formula  space group  functional  result
trigonal Ag2Ti2O  #164  r²SCAN  unit cell volume 71.60 Å³; number of formula units Z 1
monoclinic CdP4  #14  r2SCANh  unit cell volume 206.1 Å³; number of atoms in the cell 10